First-principles data

Within r2SCAN+rVV10, AuS (gold monosulfide) (#12) is found to have a bulk modulus K of 38 GPa.

Valence-band holes in Ag2BiScSe4 (#10) was studied in r2SCAN+SOC (remark: The undoped crystal's own electrons and holes change the coefficient by 10 μV/K or more up to 10¹⁸ per cm³ at 600 K and up to 10¹⁹ at 900 K, and the second set's often at heavier doping and lower temperature too. Those values hang on the gap, and on giving electrons and holes the same relaxation time. r2SCAN usually makes a gap too narrow. HSE06 gives these bands a gap of 0.70 eV), where its maximum PF/τ at 300 K with a Seebeck coefficient of at least 100 μV/K in magnitude equals 3.4 ×10¹⁰ W/(m K² s).